DFT results

LaPd₂In in R-3m, rhombohedral
functional: PET-OMAD-S (machine-learned potential)
conventional cell volume (hexagonal axes, Z = 3): 262.1 Å³

LiMgAlSe₃ in Cm, monoclinic
functional: HSE06
unit cell volume: 290.8 Å³
number of atoms in the cell: 12
volume per atom: 24.23 Å³

Cd2Ta2O7 in C2/m
functional: r2SCAN
unit cell volume (22 atoms): 343.1 Å³
volume per atom: 15.59 Å³

Al3Ga2As5 in R3m
functional: r2SCAN
unit-cell volume (hexagonal axes): 685.1 Å³
number of atoms in the cell: 30

NaSrZnSiC₆ in R3m, rhombohedral
functional: r2SCAN
unit cell volume (hexagonal axes, 30 atoms): 432.9 Å³

MgRhNiIn in F-43m, cubic
functional: r2SCAN+rVV10
unit-cell volume (16 atoms): 237.9 Å³
volume per atom: 14.87 Å³

CdSbP in R3m, rhombohedral
functional: LDA
cell volume V (hexagonal axes): 201.6 Å³
number of atoms in the cell: 9
volume per atom: 22.40 Å³

PdNiAuIn in Pmmm, orthorhombic
functional: AM05
unit cell volume: 61.20 Å³
number of atoms in the cell: 4

NaGdMgWO6 in P21
functional: r2SCAN+U
volume of the unit cell: 231.6 Å³
number of formula units Z: 2

WSn₂ in P6₂22, hexagonal
functional: PET-OMat-S (machine-learned potential)
volume of the unit cell (Z = 3): 179.3 Å³
volume per atom: 19.92 Å³

MgGa₂SnAs₄ in I-42m, tetragonal
functional: HSE06
unit cell volume: 401.9 Å³
number of formula units Z: 2
volume per atom: 25.12 Å³

VAu₃ in Pm-3m, cubic
functional: SOGGA
volume of the conventional unit cell (Z = 1): 65.43 Å³
volume per atom: 16.36 Å³

IrPdNi₂Si₂ in P4mm, tetragonal
functional: r2SCAN
unit cell volume (Z = 1): 74.01 Å³

silver hexafluoroarsenate(V) in R-3, rhombohedral
functional: r2SCAN+U
cell volume V (hexagonal axes, 24 atoms): 336.0 Å³
volume per atom: 14.00 Å³

Hg₅Cl₄ in C2/m, monoclinic
functional: r2SCAN+rVV10
cell volume (18 atoms): 483.5 Å³

gadolinium pyrosilicate in C2/m, monoclinic
functional: HSE12
unit cell volume: 295.3 Å³
number of atoms in the cell: 22

titanium(II) sulfide in P-6m2, hexagonal
functional: PET-OMat-S (machine-learned potential)
unit cell volume: 29.83 Å³
number of formula units Z: 1

TiNbS4 in C2/m
functional: r2SCAN+rVV10
unit-cell volume (Z = 2): 232.1 Å³

NbVO₅ in P4/nmm, tetragonal
functional: r2SCAN
unit cell volume (14 atoms): 186.8 Å³

GaNb3N6 in Cmc21
functional: r2SCAN
cell volume V: 429.2 Å³
number of formula units Z: 4

CaHg₃ in P6₃/mmc, hexagonal
functional: r2SCAN
unit cell volume: 195.9 Å³
number of atoms in the cell: 8
volume per atom: 24.49 Å³

ferruccite (sodium fluoborate) in Cmcm, orthorhombic
functional: MACE-MPA-0+D3(BJ) (machine-learned potential)
cell volume (Z = 4): 291.2 Å³

Gd₃BiO₃ in C2/m, monoclinic
functional: r2SCAN+rVV10
unit cell volume: 542.6 Å³
number of formula units Z: 4

GeSi₄ in C2/m, monoclinic
functional: GFN1-xTB (tight binding)
unit cell volume: 448.4 Å³
number of formula units Z: 4

ZrSnO₄ in P2/c, monoclinic
functional: PBEsol
unit cell volume: 146.0 Å³
number of formula units Z: 2

Sr4FeRh2O9 in P321
functional: r2SCAN
cell volume (Z = 3): 643.2 Å³

PdNiGe in P4/nmm, tetragonal
functional: PBEsol
unit-cell volume (Z = 2): 79.73 Å³

NaLi₃Se₂ in Cmme, orthorhombic
functional: PBEsol
unit cell volume (24 atoms): 683.4 Å³

39R-silicon carbide
functional: GFN1-xTB (tight binding)
unit-cell volume (hexagonal axes, 78 atoms): 880.3 Å³

CaInF₆ in Fm-3m, cubic
functional: r2SCAN
conventional cell volume: 641.5 Å³
number of formula units Z: 4

SnSrTi₂O₆ in P4/mmm, tetragonal
functional: LDA+U
volume of the unit cell (10 atoms): 117.4 Å³

ErSeI in Pmmn, orthorhombic
functional: rev-vdW-DF2
unit cell volume (6 atoms): 204.1 Å³
volume per atom: 34.02 Å³